Calculated properties

| crystal | symmetry | theory | remark | result |
|---|---|---|---|---|
| AgPtMg2 | P4/mmm | WC | - | volume of the unit cell (4 atoms) 66.42 Å³ |
| ordered Sc0.75Al0.25N | R-3m | GGA-PBEsol | - | unit cell volume (hexagonal axes, 48 atoms) 502.8 Å³ |
| TiNiY2O6 | P21/c | r2SCAN+U | - | cell volume (Z = 2) 224.8 Å³ |
| Ti2Ni3Co3Nb4 | Pm | PET-OMat-S (machine-learned potential) | - | volume of the conventional unit cell 166.4 Å³; number of formula units Z 1 |
| Ni3Pd2PtIr2Si4 | Pm | GGA-PBE | - | cell volume 159.2 Å³; number of formula units Z 1 |
| Y3UBi4 | Pm-3m | HSE | - | unit cell volume 257.8 Å³; number of formula units Z 1 |
| Cu2WTi3 | P4/mmm | r²SCAN | - | cell volume (Z = 1) 89.41 Å³ |
| cobalt diphosphide | P21/c | r2SCANh | - | unit cell volume 153.2 Å³; number of atoms in the cell 12 |
| Y5Ta2O12 | C2/m | MACE-MPA-0 (machine-learned potential) | - | volume of the unit cell 519.7 Å³; number of formula units Z 2 |
| Ni8AuCuSn2 | P3m1 | MACE-MPA-0 (machine-learned potential) | - | unit cell volume 156.1 Å³; number of atoms in the cell 12 |
| ordered ZrGe0.5Si1.5 | Amm2 | r²SCAN | - | volume of the unit cell 205.6 Å³; number of atoms in the cell 12; volume per atom 17.13 Å³ |
| Ca3Cd4In2 | C2/m | r²SCAN | - | unit cell volume 470.2 Å³; number of formula units Z 2 |
| PdRh2Al3 | P-3m1 | r²SCAN | - | unit-cell volume (6 atoms) 81.34 Å³ |
| ordered Hg0.5Cd0.5Te | Cm | Stillinger-Weber (force field) | - | unit cell volume 541.5 Å³; number of atoms in the cell 16 |
| CsNa2CrO4 | I-42m | r2SCAN+U | - | unit cell volume 264.5 Å³; number of atoms in the cell 16; volume per atom 16.53 Å³ |
| antiperovskite InSc3N | - | GGA-PBEsol | - | volume of the conventional unit cell 86.09 Å³; number of atoms in the cell 5; volume per atom 17.22 Å³ |
| GaAl3As2PBi | Cm | HSE | - | unit-cell volume (16 atoms) 388.3 Å³ |
| antifluorite dilithium telluride | - | GGA-PBEsol | - | volume of the unit cell (Z = 4) 267.9 Å³ |
| CrRh | P4/mmm | r2SCAN+rVV10 | - | cell volume (2 atoms) 25.00 Å³ |
| CoNaCs2C6N6 | Fm-3m | GGA-PBEsol | - | unit-cell volume (64 atoms) 1276 Å³ |
| IrP2O5 | P1 | r2SCAN+rVV10 | - | unit cell volume 195.2 Å³; number of atoms in the cell 16; volume per atom 12.20 Å³ |
| Pa4Cu2O11 | C2221 | r2SCAN+U | - | unit-cell volume (Z = 4) 1091 Å³ |
| Cr4NiGaC2 | P-6m2 | LDA | - | unit cell volume (8 atoms) 81.06 Å³ |
| Ta2CrZrC4 | C2/m | GGA-PBEsol | doubtful: it relaxed to a cell whose proportions differ from the given one's by over 8% | cell volume 173.9 Å³; number of formula units Z 2 |